Computed values

Calculations on Pb₄Zr₂Ta₂O₁₃ (No. 1) with r²SCAN yield a formation energy of -2.6 eV per atom.

With r2SCAN+rVV10, we obtain for K₅AgBi₂ (No. 166) an electrons per atom (filled shells, Bi 6p) of 4.6 and a band centre from the valence band top (filled shells, Bi 6p) of -0.75 eV.

With HSE06, we obtain for Sr₂Ti₂Bi₂OF₂(100) surface (No. 139) (8.1 Å thick film) (remark: doubtful: this k-mesh is coarse for a metal) a work function of 2.3 eV.

With SevenNet-l3i5 (machine-learned potential), we obtain for Hf4NbC5 (I4/m) a volume of 12 Å³ per atom.

With r2SCAN+rVV10, we obtain for amorphous Ge5Te80Se15 (remark: a learned potential made the glass; this method failed its lab check; its conductivities tend to be low) a Allen-Feldman thermal conductivity (100 K) of 0.130 W/(m K), a Allen-Feldman thermal conductivity (150 K) of 0.134 W/(m K), a Allen-Feldman thermal conductivity (200 K) of 0.135 W/(m K), a Allen-Feldman thermal conductivity (250 K) of 0.136 W/(m K), a Allen-Feldman thermal conductivity (400 K) of 0.137 W/(m K) and a Allen-Feldman thermal conductivity (500 K) of 0.137 W/(m K).

With r²SCAN, we obtain for MgMnNiRh (No. 216) a unscreened plasma energy of free electrons of 4.91 eV, a lowest plasmon of 13.47 eV, a plasmonic quality −ε1/ε2 at 633 nm of 0.25, a sunlight absorbed by an opaque piece of 42 %, a daylight through a 10 nm film of 29 % and a mean interband ε2 from 800 to 2500 nm of 28.

With TASK, we obtain for InGaAlAs₃ (No. 186) a computed band gap of 1.1 eV.

With r²SCAN, we obtain for Ca₆Zn₅Ge (No. 65) an electrons per atom (filled shells, Zn 3d) of 10, a band centre from the Fermi level (filled shells, Zn 3d) of -7.23 eV, an electrons per atom (filled shells, Ge 4s) of 1.8, a band centre from the Fermi level (filled shells, Ge 4s) of -8.01 eV, an electrons per atom (filled shells, Ge 4p) of 4.2 and a band centre from the Fermi level (filled shells, Ge 4p) of -1.64 eV.

Calculations on C₁₂H₁₅Cl₂NO₂S (No. 9) with r2SCAN+rVV10 yield a nearest neighbours (H–N) of 1.02 Å, a nearest neighbours (C–H) of 1.08 Å, a nearest neighbours (C–C) of 1.39 Å, a nearest neighbours (O–S) of 1.44 Å and a nearest neighbours (C–Cl) of 1.73 Å.

With r2SCAN+rVV10, we obtain for Na3AlTe3 (P21/c) an electron density of states mass of 2.3 m_e, an effective density of conduction states at 300 K of 8.7e+19 per cm³, a distance to the next conduction band of 0.00 eV, a hole mass of 1.5 m_e, a hole density of states mass of 2.4 m_e and an effective density of valence states at 300 K of 9.5e+19 per cm³.

Calculations on Sc2ZrPd5 (Pbam) with r²SCAN yield a volume of 17 Å³ per atom.

Calculations on a Li-on-Zn substitution (LiZn) in Mg₆CdZnO₈ (No. 123) (growth conditions most conducive to defect formation) with r2SCAN with HSE06 band edges yield a formation energy with Fermi level at valence band top (charge 0) of 0.47 eV and a formation energy with Fermi level at valence band top (charge -1) of 0.52 eV.